DFT results

Compound; Space group; Functional; Result
Na3SbS4 (sodium thioantimonate); I-43m, #217; DFT-PBEsol; cell volume (Z = 2) 358.1 Å³
Cr(HF2)3; R-3, #148; r2SCAN+U+rVV10; "cell volume (hexagonal axes) 317.1 Å³; number of formula units Z 3"
half-Heusler ZrNiGe; F-43m; r2SCAN+rVV10; cell volume (Z = 4) 199.2 Å³
Pb2SnTaO6; P4/mmm, #123; DFT-PBEsol; cell volume (10 atoms) 136.3 Å³
Li2Sb4S7; P-1; r2SCAN+rVV10; "cell volume 615.7 Å³; number of formula units Z 2; volume per atom 23.68 Å³"
Gd3Ru4Ge13; Pm-3n, #223; DFT (r2SCAN); "cell volume 734.0 Å³; number of atoms in the cell 40"
La2CdCuSi2; P-6m2; DFT (LDA); "cell volume 131.8 Å³; number of formula units Z 1"
MgSiO3 (magnesium metasilicate); C2/m, #12; DFT (r2SCAN); "cell volume 199.5 Å³; number of formula units Z 4; volume per atom 9.973 Å³"
HfWO5; Pm; DFT-PBE; "cell volume 98.33 Å³; number of formula units Z 1; volume per atom 14.05 Å³"
Ba2HgAsP; Cmc21; DFT-PBEsol; "cell volume 607.1 Å³; number of atoms in the cell 20; volume per atom 30.36 Å³"
SnNb2WO8; Amm2; DFT (r2SCAN); "cell volume 320.4 Å³; number of formula units Z 2"
bixbyite-type thallium(III) oxide; -; r2SCAN+D3; cell volume (80 atoms) 1182 Å³